Calculated properties

At the r²SCAN level, KBaAs in F-43m shows a formation energy of -0.98 eV/atom.
According to LDA, CaAl4 in I4/mmm has a formation energy of -0.21 eV/atom.
At the r²SCAN level, Sc5MgIn4 in Pmmm shows a formation energy of -0.46 eV/atom.
At the PBEsol level, HfNbC2 in P-6m2 shows a formation energy of -0.56 eV/atom.
At the MACE-MPA-0 (machine-learned potential) level, La6InAgZn4 in I4/mmm shows a formation energy of -0.35 eV/atom.
At the r²SCAN level, CaAgAlF6 in P-31c shows a formation energy of -3.35 eV/atom.
At the MACE-MPA-0 (machine-learned potential) level, La2Pt2Ag in Cmmm shows a formation energy of -0.94 eV/atom.
According to r²SCAN, CaSc3Rh4 in R-3m has a formation energy of -0.87 eV/atom.
At the r²SCAN level, MnFe2Rh9 in P4/mmm shows a formation energy of -0.15 eV/atom.
At the WC level, Pt4I3Br5 in P1 (remark: doubtful: it includes the strain energy of another functional's geometry) shows a formation energy of -0.31 eV/atom.
At the r²SCAN level, ZrTaMn2 in P4/mmm shows a formation energy of 0.02 eV/atom.
According to r2SCAN+rVV10, Tl2MnCrS4 in Fddd has a formation energy of -0.68 eV/atom.